Simulation summary

compound; symmetry; theory; result
PtHg4Cl2; I4/mmm; r2SCAN+rVV10; density of states at the Fermi energy including spin-orbit interaction 0.14 per eV per atom
Au1 Pd1 Sn1 Y1; No. 216; DFT (r2SCAN); density of states at the Fermi energy including spin-orbit interaction 0.35 per eV per atom
B5 Cr2 Ir3; No. 44; DFT (r2SCAN); "density of states at the Fermi energy including spin-orbit interaction 0.33 per eV per atom; cohesive energy including spin-orbit coupling 5.99 eV/atom"
Au4 Ge2 Zr3; No. 189; DFT (r2SCAN); density of states at the Fermi energy including spin-orbit interaction 0.39 per eV per atom